First-principles data

Crystal & Space group & Functional & Result \\
\hline
Na₂SnRuO₆ & P2₁/c, no. 14 & r2SCAN & volume of the unit cell 225.2 Å³; number of atoms in the cell 20 \\
ZrTaC2 & P4/mmm & PBE & volume of the unit cell 48.19 Å³; number of formula units Z 1 \\
CaOsPtSi₂ & I4̄m2, no. 119 & r2SCAN+rVV10 & volume of the unit cell (10 atoms) 168.5 Å³ \\
ScTiO₃ & R3̄, no. 148 & r2SCAN+U & volume of the unit cell (hexagonal axes, Z = 6) 336.3 Å³ \\
Tl4HfSe4 & C2/m & r2SCAN+rVV10 & volume of the unit cell 508.9 Å³; number of formula units Z 2; volume per atom 28.27 Å³ \\
Y2Ru2Ge & C2/c & r2SCAN & volume of the unit cell (20 atoms) 401.6 Å³; volume per atom 20.08 Å³ \\
Cu₂GeSSe₂ & Cmc2₁, no. 36 & r2SCAN-L & volume of the unit cell (Z = 4) 497.3 Å³; volume per atom 20.72 Å³ \\
Li₆MgBr₆Cl₂ & R3m, no. 160 & r2SCAN & volume of the unit cell (hexagonal axes) 948.1 Å³; number of atoms in the cell 45; volume per atom 21.07 Å³ \\